crystal, space group, theory, magnetic moment [Bohr magnetons per atom]
Co₂Lu₂Pb, Cmmm, r2SCAN, 0.0